formula & symmetry & system & functional & theoretical band gap [eV] & lab value \\
\hline
Ta0.25V1.75O5 & C2/c & random alloy & HSE06 & 2.9 & - \\
NaH3Se2O6 & P21/c & - & r2SCAN+rVV10 & 4.7 & optical gap = 4.95 eV (α, single crystal, 293 K, optical absorption edge) \\
orthorhombic YRhGe & Cmcm & - & r2SCAN & 0.0 & - \\
monoclinic Zn$_{10}$Ni$_3$O$_{16}$ & C2/m & - & DD-RSH-CAM with spin-orbit coupling & 2.7 & - \\